Calculated properties

| Crystal | Symmetry | Theory | Result | measured |
|---|---|---|---|---|
| Cr2CaBaO8 | P-3m1 | r2SCAN shifted to the HSE06 gap | refractive index extrapolated to infinite wavelength 1.90; high-frequency dielectric constant ε_∞ 3.61; optical constant n at 589 nm 1.97; long-wavelength Δn 0.003; birefringence at a wavelength of 589 nm 0.012; Abbe's number 19 | - |
| K3B6O10Br | R3m | r2SCAN shifted to the HSE06 gap | refractive index extrapolated to infinite wavelength 1.59; high-frequency dielectric constant ε_∞ 2.53; optical constant n at 589 nm 1.60; long-wavelength Δn 0.040; birefringence at a wavelength of 589 nm 0.042; Abbe's number 65 | size of the birefringence = 0.046 (single crystal, at 1064 nm) |
| RbCeO5As | C2/c | r2SCAN shifted to the HSE06 gap | refractive index extrapolated to infinite wavelength 1.80; high-frequency dielectric constant ε_∞ 3.25; optical constant n at 589 nm 1.84; long-wavelength Δn 0.173; birefringence at a wavelength of 589 nm 0.189; Abbe's number 27 | - |
| scheelite gadolinium niobate | - | r2SCAN shifted to the HSE06 gap | refractive index extrapolated to infinite wavelength 2.11; high-frequency dielectric constant ε_∞ 4.43; optical constant n at 589 nm 2.15; long-wavelength Δn 0.076; birefringence at a wavelength of 589 nm 0.083; Abbe's number 37 | - |
| NiMn3Sn2P6O24 | P1 | r2SCAN+U shifted to the HSE06 gap | refractive index extrapolated to infinite wavelength 1.90; high-frequency dielectric constant ε_∞ 3.62; optical constant n at 589 nm 1.18; long-wavelength Δn 0.254; birefringence at a wavelength of 589 nm 1.025; direct-transition absorption onset at α = 1 × 10⁴ cm⁻¹ 1.55 eV | - |
| Bi2Au3KCs2 | R-3m | r2SCAN+rVV10 shifted to the HSE06 gap | refractive index extrapolated to infinite wavelength 3.08; high-frequency dielectric constant ε_∞ 9.46; optical constant n at 589 nm 4.55; long-wavelength Δn 0.185; birefringence at a wavelength of 589 nm 0.029; direct-transition absorption onset at α = 1 × 10⁴ cm⁻¹ 1.86 eV | - |
| La6FeSn2S14 | P3 | r2SCAN shifted to the HSE06 gap | refractive index extrapolated to infinite wavelength 2.37; high-frequency dielectric constant ε_∞ 5.61; optical constant n at 589 nm 2.46; long-wavelength Δn 0.023; birefringence at a wavelength of 589 nm 0.026; Abbe's number 21 | - |
| MgK4F6 | R-3c | r2SCAN shifted to the HSE06 gap | refractive index extrapolated to infinite wavelength 1.39; high-frequency dielectric constant ε_∞ 1.93; optical constant n at 589 nm 1.40; long-wavelength Δn 0.005; birefringence at a wavelength of 589 nm 0.005; Abbe's number 110 | - |
| ordered La2Se0.5S2.5 | Immm | r2SCAN+rVV10 shifted to the HSE06 gap | refractive index extrapolated to infinite wavelength 2.44; high-frequency dielectric constant ε_∞ 5.97; optical constant n at 589 nm 2.64; long-wavelength Δn 0.016; birefringence at a wavelength of 589 nm 0.073; direct-transition absorption onset at α = 1 × 10⁴ cm⁻¹ 2.34 eV | - |
| CuAl2Cl8 | P21/c | r2SCAN+rVV10 shifted to the HSE06 gap | refractive index extrapolated to infinite wavelength 1.71; high-frequency dielectric constant ε_∞ 2.92; optical constant n at 589 nm 1.75; long-wavelength Δn 0.073; birefringence at a wavelength of 589 nm 0.099; Abbe's number 18 | - |
| TiAlCa2Si2O9F | P1 | r2SCAN shifted to the HSE06 gap | refractive index extrapolated to infinite wavelength 1.76; high-frequency dielectric constant ε_∞ 3.11; optical constant n at 589 nm 1.79; long-wavelength Δn 0.036; birefringence at a wavelength of 589 nm 0.040; Abbe's number 45 | - |
| CrIn2Cl2F2 | P-1 | r2SCAN+U+rVV10 shifted to the HSE06 gap | refractive index extrapolated to infinite wavelength 2.10; high-frequency dielectric constant ε_∞ 4.41; optical constant n at 589 nm 2.22; long-wavelength Δn 0.104; birefringence at a wavelength of 589 nm 0.138; direct-transition absorption onset at α = 1 × 10⁴ cm⁻¹ 2.67 eV | - |
| ordered Rb1.5Na0.5S | Ibam | r2SCAN+rVV10 shifted to the HSE06 gap | refractive index extrapolated to infinite wavelength 1.84; high-frequency dielectric constant ε_∞ 3.37; optical constant n at 589 nm 1.91; long-wavelength Δn 0.028; birefringence at a wavelength of 589 nm 0.039; Abbe's number 14 | - |
| NbTa2O6 | P42/mnm | r2SCAN shifted to the HSE06 gap | refractive index extrapolated to infinite wavelength 3.69; high-frequency dielectric constant ε_∞ 13.6; long-wavelength Δn 0.937; birefringence at a wavelength of 589 nm 4.447; direct-transition absorption onset at α = 1 × 10⁴ cm⁻¹ 1.09 eV | - |
| GdPSeS3 | P21/m | r2SCAN+rVV10 shifted to the HSE06 gap | refractive index extrapolated to infinite wavelength 2.42; high-frequency dielectric constant ε_∞ 5.84; optical constant n at 589 nm 2.55; long-wavelength Δn 0.133; birefringence at a wavelength of 589 nm 0.165; direct-transition absorption onset at α = 1 × 10⁴ cm⁻¹ 3.10 eV | - |
| AcTeF | P63/mmc | r2SCAN shifted to the HSE06 gap+SOC | refractive index extrapolated to infinite wavelength 2.45; high-frequency dielectric constant ε_∞ 6.02; optical constant n at 589 nm 2.66; long-wavelength Δn 0.158; birefringence at a wavelength of 589 nm 0.215; direct-transition absorption onset at α = 1 × 10⁴ cm⁻¹ 2.00 eV | - |
| Cu2BeGeTe4 | I-4 | r2SCAN+rVV10 shifted to the HSE06 gap | refractive index extrapolated to infinite wavelength 3.47; high-frequency dielectric constant ε_∞ 12.0; optical constant n at 589 nm 2.94; long-wavelength Δn 0.018; birefringence at a wavelength of 589 nm 0.084; direct-transition absorption onset at α = 1 × 10⁴ cm⁻¹ 1.08 eV | - |
| Nb4SiSe8 | R3m | r2SCAN shifted to the HSE06 gap | refractive index extrapolated to infinite wavelength 3.47; high-frequency dielectric constant ε_∞ 12.0; optical constant n at 589 nm 3.29; long-wavelength Δn 0.123; birefringence at a wavelength of 589 nm 0.054; direct-transition absorption onset at α = 1 × 10⁴ cm⁻¹ 1.04 eV | - |
| TlTcF6 | R-3m | r2SCAN shifted to the HSE06 gap | refractive index extrapolated to infinite wavelength 1.84; high-frequency dielectric constant ε_∞ 3.38; optical constant n at 589 nm 1.82; long-wavelength Δn 0.150; birefringence at a wavelength of 589 nm 0.144; direct-transition absorption onset at α = 1 × 10⁴ cm⁻¹ 1.91 eV | - |
| BN2S2OF7 | P21/m | r2SCAN+rVV10 shifted to the HSE06 gap | refractive index extrapolated to infinite wavelength 1.51; high-frequency dielectric constant ε_∞ 2.29; optical constant n at 589 nm 1.52; long-wavelength Δn 0.138; birefringence at a wavelength of 589 nm 0.145; Abbe's number 72 | - |
| alpha-cobalt metavanadate | C2/m | r2SCAN+U shifted to the HSE06 gap | refractive index extrapolated to infinite wavelength 2.38; high-frequency dielectric constant ε_∞ 5.66; optical constant n at 589 nm 2.52; long-wavelength Δn 0.246; birefringence at a wavelength of 589 nm 0.300; Abbe's number 12 | - |
| Co2CuCl6 | C2/c | r2SCAN+U+rVV10 shifted to the HSE06 gap | refractive index extrapolated to infinite wavelength 1.87; high-frequency dielectric constant ε_∞ 3.49; optical constant n at 589 nm 2.00; long-wavelength Δn 0.135; birefringence at a wavelength of 589 nm 0.268; direct-transition absorption onset at α = 1 × 10⁴ cm⁻¹ 2.41 eV | - |
| Hf2AgNa3Se6 | C2/m | r2SCAN shifted to the HSE06 gap | refractive index extrapolated to infinite wavelength 2.63; high-frequency dielectric constant ε_∞ 6.91; optical constant n at 589 nm 3.01; long-wavelength Δn 0.250; birefringence at a wavelength of 589 nm 0.492; direct-transition absorption onset at α = 1 × 10⁴ cm⁻¹ 2.33 eV | - |
| TiZrCaSrO6 | F-43m | r2SCAN shifted to the HSE06 gap | refractive index extrapolated to infinite wavelength 2.08; high-frequency dielectric constant ε_∞ 4.33; optical constant n at 589 nm 2.14; Abbe's number 27; direct-transition absorption onset at α = 1 × 10⁴ cm⁻¹ 4.43 eV; theoretical offset of the absorption onset above the band gap 0.42 eV | - |